Calculated properties

Task: estimate the DFT-PBEsol result for Hg2Mg3S2Se3 [R3m].
Answer: conventional cell volume (hexagonal axes) 775.2 Å³ and number of atoms in the cell 30

Q: What does PET-OMat-S (machine-learned potential) give for beryllium [P4_2/mnm]?
A: The conventional cell volume (4 atoms) is 32.05 Å³.

Task: estimate the DFT (r2SCAN) result for Sc2(SeO3)2(SeO4) [P21/c].
Answer: conventional cell volume 884.4 Å³, number of atoms in the cell 60 and volume per atom 14.74 Å³

Q: What does r2SCAN+D4 give for Cs2ZnGe3Te8 [P2_12_12_1]?
A: The conventional cell volume (Z = 4) is 2101 Å³.

Q: What does hybrid DFT (HSE06) give for α-Sb5O7I?
A: The conventional cell volume (52 atoms) is 1085 Å³.

Q: What does r2SCAN+rVV10 give for Ir2Te5 [Pnnm]?
A: The conventional cell volume is 695.0 Å³ and the number of formula units Z is 4.

Task: estimate the hybrid DFT (HSE06) result for LiZn2BS4 [Pnma].
Answer: conventional cell volume 574.4 Å³ and number of formula units Z 4

Q: What does r2SCAN+rVV10 give for CsInBiH [P3m1]?
A: The conventional cell volume is 130.7 Å³, the number of formula units Z is 1 and the volume per atom is 32.66 Å³.

Task: estimate the PET-MAD-S 1.6 (machine-learned potential) result for YHfRuAg [P4mm].
Answer: conventional cell volume 80.31 Å³, number of formula units Z 1 and volume per atom 20.08 Å³

Q: What does MACE-MPA-0 (machine-learned potential) give for Ga3BN3P [P3m1]?
A: The conventional cell volume (8 atoms) is 95.12 Å³.

Q: What does r2SCAN-L give for ZrTa3Nb4 [P4/mmm]?
A: The conventional cell volume is 149.5 Å³, the number of atoms in the cell is 8 and the volume per atom is 18.69 Å³.

Task: estimate the DFT (r2SCAN) result for Rb2In2PoTe [P-1].
Answer: conventional cell volume (12 atoms) 491.7 Å³

Task: estimate the SevenNet-l3i5 (machine-learned potential) result for MgTi3O6 [R-3].
Answer: conventional cell volume (hexagonal axes) 332.4 Å³ and number of formula units Z 3

Q: What does PET-OMat-S+D3(BJ) (machine-learned potential) give for NaNbS3 [R3m]?
A: The conventional cell volume (hexagonal axes, Z = 3) is 341.9 Å³ and the volume per atom is 22.79 Å³.

Q: What does DFT-PBEsol give for Hf2Nb2CN3 [P-3m1]?
A: The conventional cell volume is 88.86 Å³, the number of atoms in the cell is 8 and the volume per atom is 11.11 Å³.

Q: What does DFT (r2SCAN) give for Y2ScTc [Pnma]?
A: The conventional cell volume is 405.6 Å³ and the number of atoms in the cell is 16.

Task: estimate the DFT (r2SCAN) result for Hf5ZrMnMg5 [Imm2].
Answer: conventional cell volume 489.3 Å³ and number of atoms in the cell 24

Q: What does DFT-PBEsol give for In8P7As [F-43m]?
A: The conventional cell volume is 1646 Å³, the number of formula units Z is 4 and the volume per atom is 25.72 Å³.

Q: What does DFT (r2SCAN) give for HVO2 [Cmcm]?
A: The conventional cell volume is 137.5 Å³, the number of atoms in the cell is 16 and the volume per atom is 8.596 Å³.

Q: What does r2SCAN+U give for Fr9Mn2O2F9 [I4/mmm]?
A: The conventional cell volume is 1117 Å³ and the number of formula units Z is 2.

Task: estimate the DFT-PBEsol result for rock-salt scandium monoselenide.
Answer: conventional cell volume 157.7 Å³ and number of atoms in the cell 8

Task: estimate the DFT-PBE result for Sr2TiNbO6 [I4/m].
Answer: conventional cell volume (20 atoms) 258.6 Å³

Task: estimate the DFT-PBE result for HfCoNiSi2 [I-4m2].
Answer: conventional cell volume (Z = 2) 135.2 Å³

Q: What does r2SCAN+rVV10 give for SnSb2O7 [P2_1/c]?
A: The conventional cell volume (Z = 4) is 464.0 Å³.